First-principles data

We ran PET-OMAD-S (machine-learned potential) on BeHg2Cd2S5 (space group Imm2) and found that its lowest optical phonon at the zone centre (negative if imaginary) is 16.31 cm⁻¹. We ran DFT-PBEsol on tetragonal AgIrTi$_4$ (space group P4/mmm, tetragonal) (2 GPa) and found that its lowest optical phonon at the zone centre (negative if imaginary) is 89.08 cm⁻¹. We ran r2SCAN+D3(BJ) on P (space group P2/m) (+1% uniaxial strain along [010], other dimensions held) and found that its lowest optical phonon at the zone centre (negative if imaginary) is 160.4 cm⁻¹. When LuP2Ti2Zr (space group I4mm, #107) (-1.5% biaxial strain in the (001) plane) is calculated with DFT-PBEsol, the lowest optical phonon at the zone centre (negative if imaginary) is 132.3 cm⁻¹. We ran DFT (r2SCAN) on rhombohedral AuSn$_2$ (space group R-3m, rhombohedral) (sheared by +1.5% between the [11-20] and [0001] axes) and found that its lowest optical phonon at the zone centre (negative if imaginary) is 88.33 cm⁻¹. We ran DFT-PBEsol on orthorhombic B$_3$CSc$_2$ (space group Imm2, orthorhombic) and found that its lowest optical phonon at the zone centre (negative if imaginary) is 293.3 cm⁻¹. When orthorhombic magnesium ditelluride (space group Pnnm, orthorhombic) is calculated with DFT-PBEsol, the lowest optical phonon at the zone centre (negative if imaginary) is 26.87 cm⁻¹. When rhombohedral CdIn$_2$O$_6$Sn (space group R3, rhombohedral) (-1.5% [1-100] uniaxial strain) is calculated with DFT-PBEsol, the lowest optical phonon at the zone centre (negative if imaginary) is 101.5 cm⁻¹. When AuNi3Sn3 (space group Cm) is calculated with PET-OMat-S (machine-learned potential), the lowest optical phonon at the zone centre (negative if imaginary) is 67.91 cm⁻¹. When monoclinic As$_2$BiCd$_2$SbSn$_2$ (space group C2, monoclinic) (2 GPa) is calculated with DFT-PBEsol, the lowest optical phonon at the zone centre (negative if imaginary) is 22.49 cm⁻¹. We ran DFT-PBEsol on monoclinic Cs$_2$PbS$_3$SeTh (space group Pm, monoclinic) and found that its lowest optical phonon at the zone centre (negative if imaginary) is 35.16 cm⁻¹, its mean electronic relative permittivity is 5.888 and its long-wavelength refractive index (mean over directions) is 2.427. When cubic Mg$_4$OSe$_3$ (space group P-43m, cubic) (lattice fixed to that of Mg$_4$Te$_3$O) is calculated with MACE-MPA-0 (machine-learned potential), the lowest optical phonon at the zone centre (negative if imaginary) is 92.71 cm⁻¹. We ran PET-MAD-S 1.6 (machine-learned potential) on hexagonal Co$_3$Si (space group P6$_3$/mmc, hexagonal) and found that its lowest optical phonon at the zone centre (negative if imaginary) is 73.28 cm⁻¹. We ran DFT-PBEsol on cubic gallium orthovanadate (space group F-43m, cubic) (lattice fixed to that of AlVO$_4$) and found that its lowest optical phonon at the zone centre (negative if imaginary) is -142.4 cm⁻¹. We ran DFT-PBEsol on rhombohedral In$_7$N$_3$Sb$_4$ (space group R3, rhombohedral) (6 GPa) and found that its lowest optical phonon at the zone centre (negative if imaginary) is 29.66 cm⁻¹. We ran hybrid DFT (HSE06) on monoclinic calcium molybdenum oxide (space group P2$_1$/c, monoclinic) and found that its lowest optical phonon at the zone centre (negative if imaginary) is 13.45 cm⁻¹. When tetragonal CaSe$_4$SnTl$_2$ (space group I-42m, tetragonal) is calculated with PBE0-1/3, the lowest optical phonon at the zone centre (negative if imaginary) is 21.39 cm⁻¹. When orthorhombic CN$_2$Nb$_2$W (space group Amm2, orthorhombic) (sheared by +4.5% between the [010] and [001] axes) is calculated with DFT-PBEsol, the lowest optical phonon at the zone centre (negative if imaginary) is 157.2 cm⁻¹. When cubic calcium fluosilicate (space group Fm-3m, cubic) (lattice fixed to that of CaTiF$_6$) is calculated with DFT (LDA), the lowest optical phonon at the zone centre (negative if imaginary) is 92.55 cm⁻¹, the mean electronic relative permittivity is 1.819, the long-wavelength refractive index (mean over directions) is 1.349 and the birefringence (extraordinary less ordinary index) is 0.000. When CsTlTiCl5Br (space group Imm2) is calculated with SevenNet-0 (machine-learned potential), the lowest optical phonon at the zone centre (negative if imaginary) is 13.84 cm⁻¹. We ran DFT-PBEsol on rhombohedral Fe$_3$VZr$_2$ (space group R-3m, rhombohedral) (16 GPa) and found that its lowest optical phonon at the zone centre (negative if imaginary) is 160.9 cm⁻¹. We ran PET-OMAD-S (machine-learned potential) on orthorhombic InZnZr$_2$ (space group Cmmm, orthorhombic) and found that its lowest optical phonon at the zone centre (negative if imaginary) is 46.53 cm⁻¹. When tetragonal Al$_2$CuRh (space group P4/mmm, tetragonal) is calculated with PET-OMat-S (machine-learned potential), the lowest optical phonon at the zone centre (negative if imaginary) is 126.2 cm⁻¹. We ran PET-MAD-S 1.6 (machine-learned potential) on orthorhombic nickel monogermanide (space group Pmmn, orthorhombic) and found that its lowest optical phonon at the zone centre (negative if imaginary) is 109.1 cm⁻¹.